DFT results

With DFT-LDA, we obtain for LaRhBN [P4/nmm] a theoretical band gap Eg of 0.00 eV.
Calculations on YAgTe2 [No. 12] with HSE yield a theoretical direct band gap of 1.64 eV and a theoretical SOC-corrected band gap of 1.23 eV.
With GGA-PBEsol, we obtain for W2Co5Ir5 [Pmmm] (1 + 1 superlattice) an E_form of -0.10 eV per atom.
With r2SCAN+rVV10, we obtain for the (011) surface plane of UTe4Br5 [No. 2] (top layer Te, then Te, Te (out of Te2Br), Te, Te, TeBr (out of Te2Br), TeBr, Te and 2 Br) an outward relaxation of surface Te atoms relative to the slab center of -0.25 Å.